With r²SCAN, we obtain for strontium pyroborate in P2₁/c (calculated at 600 K) a lattice thermal conductivity (a) of 1.4 W/(m K), a lattice thermal conductivity (b) of 1.4 W/(m K) and a lattice thermal conductivity (c) of 1.2 W/(m K).

With r²SCAN+rVV10, we obtain for Mg₄Te₃Se in R3m (calculated at 300 K) a lattice thermal conductivity (a) of 9.9 W/(m K), a lattice thermal conductivity (b) of 9.9 W/(m K) and a lattice thermal conductivity (c) of 7.9 W/(m K).

Calculations on MnFeGaO₄ in Imma (calculated at 600 K) with r²SCAN+U yield a lattice thermal conductivity of 7.2 W/(m K), an isotopically pure lattice thermal conductivity of 7.2 W/(m K), a lattice thermal conductivity in 100 nm grains of 4.6 W/(m K), a lattice thermal diffusivity of 2.0 mm²/s, an isochoric heat capacity of 3.53 MJ/(m³ K) and a heat capacity weighted anharmonic linewidth percent of frequency of 4.7.

Calculations on ilmenite-type NaMgCl₃ (calculated at 300 K) with r²SCAN yield a lattice thermal conductivity (a) of 1.9 W/(m K), a lattice thermal conductivity (b) of 1.9 W/(m K) and a lattice thermal conductivity (c) of 1.3 W/(m K).

Calculations on HfSnO₄ in I4₁md (calculated at 600 K) with r²SCAN yield a lattice thermal conductivity (a) of 8.2 W/(m K), a lattice thermal conductivity (b) of 8.2 W/(m K) and a lattice thermal conductivity (c) of 11 W/(m K).

Calculations on Mn₂TiS₄ in C2/m (calculated at 300 K) with r²SCAN yield a lattice thermal conductivity of 2.7 W/(m K), an isotopically pure lattice thermal conductivity of 2.7 W/(m K), a lattice thermal conductivity in 100 nm grains of 2.1 W/(m K), a lattice thermal diffusivity of 1.3 mm²/s, an isochoric heat capacity of 2.11 MJ/(m³ K) and a heat capacity weighted anharmonic linewidth percent of frequency of 3.6.

With r²SCAN+U, we obtain for FeAs2O6 in C2/m (at 300 K) a lattice thermal conductivity (a) of 22 W/(m K), a lattice thermal conductivity (b) of 21 W/(m K) and a lattice thermal conductivity (c) of 9.3 W/(m K).

Calculations on AgPtF₆ in P1̄ (calculated at 300 K) with r²SCAN yield a lattice thermal conductivity of 1.7 W/(m K), an isotopically pure lattice thermal conductivity of 1.7 W/(m K), a lattice thermal conductivity in 100 nm grains of 1.5 W/(m K), a lattice thermal diffusivity of 0.68 mm²/s, an isochoric heat capacity of 2.54 MJ/(m³ K) and a heat capacity weighted anharmonic linewidth percent of frequency of 4.9.

With r²SCAN+rVV10, we obtain for Pb15TiO17 in Pmm2 (at 300 K) a lattice thermal conductivity of 3.7 W/(m K), an isotopically pure lattice thermal conductivity of 3.7 W/(m K), a lattice thermal conductivity in 100 nm grains of 2.9 W/(m K), a lattice thermal diffusivity of 1.9 mm²/s, an isochoric heat capacity of 1.93 MJ/(m³ K) and a heat capacity weighted anharmonic linewidth percent of frequency of 3.2.

With r²SCAN+rVV10, we obtain for KAlTe₂ in I4/mcm (calculated at 300 K) a lattice thermal conductivity (a) of 1.2 W/(m K), a lattice thermal conductivity (b) of 1.2 W/(m K) and a lattice thermal conductivity (c) of 4.7 W/(m K).

With r²SCAN, we obtain for Ca₃AlP₃ in Pnma (calculated at 300 K) a lattice thermal conductivity of 3.3 W/(m K), an isotopically pure lattice thermal conductivity of 3.3 W/(m K), a lattice thermal conductivity in 100 nm grains of 2.5 W/(m K), a lattice thermal diffusivity of 2.0 mm²/s, an isochoric heat capacity of 1.64 MJ/(m³ K) and a heat capacity weighted anharmonic linewidth percent of frequency of 1.3.

With r²SCAN, we obtain for Zn₃MnSe₄ in I4̄2m (calculated at 300 K) a lattice thermal conductivity of 13 W/(m K), an isotopically pure lattice thermal conductivity of 13 W/(m K), a lattice thermal conductivity in 100 nm grains of 5.7 W/(m K), a lattice thermal diffusivity of 7.7 mm²/s, an isochoric heat capacity of 1.68 MJ/(m³ K) and a heat capacity weighted anharmonic linewidth percent of frequency of 1.1.

Calculations on SrTiTeO₆ in P3̄1c (calculated at 300 K) with r²SCAN yield a lattice thermal conductivity of 5.8 W/(m K), an isotopically pure lattice thermal conductivity of 5.9 W/(m K), a lattice thermal conductivity in 100 nm grains of 4.2 W/(m K), a lattice thermal diffusivity of 2.6 mm²/s, an isochoric heat capacity of 2.20 MJ/(m³ K) and a heat capacity weighted anharmonic linewidth percent of frequency of 1.8.

With r²SCAN+rVV10, we obtain for orthorhombic PdSe2 in Pbca (at 600 K) a lattice thermal conductivity (a) of 5.1 W/(m K), a lattice thermal conductivity (b) of 6.4 W/(m K) and a lattice thermal conductivity (c) of 0.54 W/(m K).

Calculations on LaSb5O12 in R-3m (at 600 K) with r²SCAN yield a lattice thermal conductivity of 2.8 W/(m K), an isotopically pure lattice thermal conductivity of 2.8 W/(m K), a lattice thermal conductivity in 100 nm grains of 2.2 W/(m K), a lattice thermal diffusivity of 1.0 mm²/s, an isochoric heat capacity of 2.70 MJ/(m³ K) and a heat capacity weighted anharmonic linewidth percent of frequency of 3.3.

Calculations on SrMn₆O₁₁ in Cmc2₁ (calculated at 600 K) with r²SCAN+U yield a lattice thermal conductivity of 2.3 W/(m K), an isotopically pure lattice thermal conductivity of 2.3 W/(m K), a lattice thermal conductivity in 100 nm grains of 2.1 W/(m K), a lattice thermal diffusivity of 0.64 mm²/s, an isochoric heat capacity of 3.62 MJ/(m³ K) and a heat capacity weighted anharmonic linewidth percent of frequency of 3.8.

With r²SCAN+rVV10, we obtain for ZnMnTeSe in R3m (at 300 K) a lattice thermal conductivity (a) of 12 W/(m K), a lattice thermal conductivity (b) of 12 W/(m K) and a lattice thermal conductivity (c) of 9.1 W/(m K).

With r²SCAN+U, we obtain for MgFeIrO₆ in P3̄1c (calculated at 300 K) (remark: metallic, and in good metals electrons carry most of the heat; the lattice part leaves out scattering by electrons, so may be too high) a lattice thermal conductivity of 5.7 W/(m K), an isotopically pure lattice thermal conductivity of 5.7 W/(m K), a lattice thermal conductivity in 100 nm grains of 3.8 W/(m K), a lattice thermal diffusivity of 1.9 mm²/s, an isochoric heat capacity of 3.00 MJ/(m³ K) and a heat capacity weighted anharmonic linewidth percent of frequency of 1.7.

Calculations on americium arsenate in I4₁/a (calculated at 600 K) with r²SCAN yield a lattice thermal conductivity (a) of 3.7 W/(m K), a lattice thermal conductivity (b) of 3.7 W/(m K) and a lattice thermal conductivity (c) of 3.0 W/(m K).

Calculations on Sn₂Te₅ in C2/m (calculated at 300 K) with r²SCAN+rVV10 yield a lattice thermal conductivity of 0.93 W/(m K), an isotopically pure lattice thermal conductivity of 0.94 W/(m K), a lattice thermal conductivity in 100 nm grains of 0.76 W/(m K), a lattice thermal diffusivity of 0.80 mm²/s, an isochoric heat capacity of 1.16 MJ/(m³ K) and a heat capacity weighted anharmonic linewidth percent of frequency of 4.1.

With r²SCAN, we obtain for Cu₂ZnSiTe₂S₂ in C2 (calculated at 600 K) a lattice thermal conductivity of 2.7 W/(m K), an isotopically pure lattice thermal conductivity of 2.7 W/(m K), a lattice thermal conductivity in 100 nm grains of 1.6 W/(m K), a lattice thermal diffusivity of 1.5 mm²/s, an isochoric heat capacity of 1.85 MJ/(m³ K) and a heat capacity weighted anharmonic linewidth percent of frequency of 6.3.

Calculations on HgCdS₂ in Pmn2₁ (calculated at 300 K) with r²SCAN+rVV10 yield a lattice thermal conductivity of 0.96 W/(m K), an isotopically pure lattice thermal conductivity of 0.96 W/(m K), a lattice thermal conductivity in 100 nm grains of 0.83 W/(m K), a lattice thermal diffusivity of 0.63 mm²/s, an isochoric heat capacity of 1.53 MJ/(m³ K) and a heat capacity weighted anharmonic linewidth percent of frequency of 5.7.

Calculations on Sr₂ZnAs₂ in Cmc2₁ (calculated at 300 K) with r²SCAN+rVV10 yield a lattice thermal conductivity of 1.5 W/(m K), an isotopically pure lattice thermal conductivity of 1.5 W/(m K), a lattice thermal conductivity in 100 nm grains of 1.2 W/(m K), a lattice thermal diffusivity of 1.0 mm²/s, an isochoric heat capacity of 1.49 MJ/(m³ K) and a heat capacity weighted anharmonic linewidth percent of frequency of 3.0.

Calculations on Ag₂CdSiTe₃Se in Cm (calculated at 300 K) with r²SCAN+rVV10 yield a lattice thermal conductivity of 0.55 W/(m K), an isotopically pure lattice thermal conductivity of 0.56 W/(m K), a lattice thermal conductivity in 100 nm grains of 0.44 W/(m K), a lattice thermal diffusivity of 0.41 mm²/s, an isochoric heat capacity of 1.34 MJ/(m³ K) and a heat capacity weighted anharmonic linewidth percent of frequency of 7.0.